Computed values

Fe9Co7 (space group Pm-3m) by DFT-r2SCAN → energy above the convex hull 0.0 meV/atom, cohesive energy 4.90 eV atom⁻¹, density of states at the Fermi level 0.21 per eV per atom, Sommerfeld constant without mass enhancement 8.0 mJ/(mol K²), density ρ 8.30 g/cm3
Y2Pd4Ga3Al (space group P-4m2) by DFT-r2SCAN → energy above the convex hull 39 meV/atom, cohesive energy 4.53 eV atom⁻¹, density of states at the Fermi level 0.59 per eV per atom, Sommerfeld constant without mass enhancement 13.9 mJ/(mol K²), density ρ 7.65 g/cm3
BiIn2SnTe4 (space group P2/m) by r2SCAN+rVV10 → energy above the convex hull 44 meV/atom, cohesive energy 2.97 eV atom⁻¹, density of states at the Fermi level 0.38 per eV per atom, Sommerfeld constant without mass enhancement 7.20 mJ/(mol K²), density ρ 7.03 g/cm3, heat of formation with spin-orbit effects included -0.289 eV atom⁻¹
MnPt2Ag (space group P4/mmm) by DFT-r2SCAN → energy above the convex hull 41 meV/atom, cohesive energy 4.77 eV atom⁻¹, density of states at the Fermi level 0.40 per eV per atom, Sommerfeld constant without mass enhancement 3.80 mJ/(mol K²), density ρ 14.86 g/cm3, heat of formation with spin-orbit effects included -0.383 eV atom⁻¹
La2C2Bi (space group C2/c) by DFT-r2SCAN → energy above the convex hull 93 meV/atom, cohesive energy 5.70 eV atom⁻¹, density of states at the Fermi level 0.46 per eV per atom, Sommerfeld constant without mass enhancement 5.40 mJ/(mol K²), density ρ 6.78 g/cm3, heat of formation with spin-orbit effects included -0.624 eV atom⁻¹
La2RhGe3 (space group Fmmm) by DFT-r2SCAN → energy above the convex hull 0.0 meV/atom, cohesive energy 5.12 eV atom⁻¹, density of states at the Fermi level 0.27 per eV per atom, Sommerfeld constant without mass enhancement 3.78 mJ/(mol K²), density ρ 7.23 g/cm3
Ce3Ni2B2N3 (space group I4/mmm) by DFT-r2SCAN → energy above the convex hull 0.0 meV/atom, cohesive energy 6.03 eV atom⁻¹, density of states at the Fermi level 0.61 per eV per atom, Sommerfeld constant without mass enhancement 14.3 mJ/(mol K²), density ρ 7.71 g/cm3
Ta2Nb2Rh (space group I4/mmm) by DFT-r2SCAN → energy above the convex hull 35 meV/atom, cohesive energy 7.09 eV atom⁻¹, density of states at the Fermi level 0.61 per eV per atom, Sommerfeld constant without mass enhancement 7.20 mJ/(mol K²), density ρ 12.64 g/cm3, heat of formation with spin-orbit effects included -0.255 eV atom⁻¹